Q: What does PBEsol give for Ca2MgRu2 in Immm, orthorhombic?
A: The near-Fermi-level density of states (DOS, window half-width ≈ 0.2 eV) is 0.354 states/eV per atom, the Hill shear modulus is 31.77 GPa, the VRH-averaged elastic modulus E is 83.63 GPa, the ν_VRH is 0.316, the longitudinal acoustic velocity (polycrystalline average) is 4.976 km s⁻¹ and the polycrystalline transverse sound velocity is 2.579 km s⁻¹.

Task: estimate the r2SCAN result for an atomically thin sheet of Mn2Ga2Se5 (parallel bilayer, Se-on-Se stacking).
Answer: near-Fermi-level density of states (DOS, window half-width ≈ 0.2 eV) 0.054 states/eV per atom and largest atomic spin magnetic moment 4.525 Bohr magnetons

Q: What does LDA give for NbPt2SSe5 in P3m1, trigonal?
A: The near-Fermi-level density of states (DOS, window half-width ≈ 0.2 eV) is 0.300 states/eV per atom.

Q: What does PBEsol give for V2W7 in P-3m1, trigonal?
A: The near-Fermi-level density of states (DOS, window half-width ≈ 0.2 eV) is 0.388 states/eV per atom.